DFT results

compound	space group	method	remark	result
Sr$_4$SbNTe	Cmcm	r2SCAN + SOC	The undoped crystal's own electrons and holes change the coefficient by 10 μV/K or more up to 10¹⁹ per cm³ at 900 K, and the second set's often at heavier doping and lower temperature too. Those values hang on the gap, and on giving electrons and holes the same relaxation time. r2SCAN usually makes a gap too narrow. HSE06 gives these bands a gap of 1.09 eV	undoped carriers of each sign (600 K) 3.6e+16 per cm³; undoped carriers of each sign (900 K) 7.2e+17 per cm³
Cu$_5$AlSi$_2$	Pbam	DFT (r2SCAN)	-	interband ε2 (3 eV) 11; interband ε2 (5 eV) 7.8